Calculated properties

| Crystal | Symmetry | Method | Result |
|---|---|---|---|
| NaLiCuOF2 | P1 | r²SCAN | unit cell volume (72 atoms) 778.3 Å³ |
| 3R-MoSe2 | - | rev-vdW-DF2 | unit cell volume (hexagonal axes, 9 atoms) 184.3 Å³; volume per atom 20.47 Å³ |
| AgCuMnTe2 | Cc | r2SCANh | unit cell volume 541.0 Å³; number of atoms in the cell 20 |
| ZnCl2 | Pnnm | LAK | unit cell volume (6 atoms) 128.1 Å³ |
| Sn2PO4 | C2 | r2SCAN+rVV10 | unit cell volume 482.2 Å³; number of formula units Z 4; volume per atom 17.22 Å³ |
| CdGeN2 | I-42d | r²SCAN | unit cell volume (Z = 4) 208.8 Å³ |
| AlGaPAs | R3m | r2SCAN+rVV10 | unit cell volume (hexagonal axes, 12 atoms) 257.1 Å³; volume per atom 21.42 Å³ |
| PbZn5Se3Te3 | P3m1 | WC | unit cell volume (Z = 1) 336.1 Å³ |
| Ni9Pt | P4/mmm | r²SCAN | unit cell volume (Z = 2) 222.6 Å³ |
| Ba6Si2Bi | Immm | r²SCAN | unit cell volume (Z = 4) 1507 Å³ |
| CuHg2GaS4 | I-42m | GGA-PBEsol | unit cell volume (16 atoms) 345.0 Å³ |
| YBr3 | R-3 | r2SCAN+D3(BJ) | unit cell volume (hexagonal axes) 832.3 Å³; number of atoms in the cell 24 |